DFT results

Compound  Space group  Method  Result
triclinic La2SiN2S2  P-1, #2  r²SCAN+rVV10  volume of the unit cell (Z = 2) 284.6 Å³
PbCdS2  R3m  PET-MAD-S 1.6 (machine-learned potential)  volume of the unit cell (hexagonal axes) 712.8 Å³; number of formula units Z 6
defect chalcopyrite Ga2CdTe4  I-4, #82  rev-vdW-DF2  volume of the unit cell (Z = 2) 453.3 Å³
rhombohedral Al2Ca3As2Se2  R-3m, #166  r²SCAN+rVV10  volume of the unit cell (hexagonal axes, 27 atoms) 653.4 Å³
hexagonal Au5Ag intermetallic  P-62m, #189  DFT-LDA  volume of the unit cell (Z = 1) 99.32 Å³; volume per atom 16.55 Å³
hexagonal PbGe5Se6  P-62m, #189  HSE  volume of the unit cell 285.5 Å³; number of atoms in the cell 12
tetragonal LaAgIn5 intermetallic  P4/mmm, #123  HSEsol  volume of the unit cell (7 atoms) 174.6 Å³
monoclinic Se2O  C2, #5  r²SCAN+D3(BJ)  volume of the unit cell 119.7 Å³; number of atoms in the cell 6